DFT-HSE06 gives Pt3Zn2O8 (C2/m) a calculated E_gap of 2.79 eV. DFT-HSE06 predicts that ZrPdF6 (R-3) has a calculated E_gap of 4.37 eV. As measured, unstrained Ga2S3 (α) has an optical gap of 3.42 eV (77 K). mBJ gives Ga2S3 (gallium sesquisulfide) (I4_1md) (under uniaxial strain of +1% in the [001] direction) a calculated E_gap of 3.80 eV. r2SCANh gives AlIrTaLi (F-43m) (under biaxial strain of +1.5% in the (001) plane) a calculated E_gap of 1.02 eV. DFT-HSE06 gives MnSeS (R3m) a calculated E_gap of 0.39 eV. r2SCAN+D3(BJ) gives AlOBr (aluminium oxybromide) (Pmmn) a calculated E_gap of 4.96 eV. DFT-r2SCAN predicts that Sc4AsS2 (Cmcm) has a calculated E_gap of 0.00 eV. DFT-HSE06 gives CsLiCdO2 (C2/m) a calculated E_gap of 2.90 eV.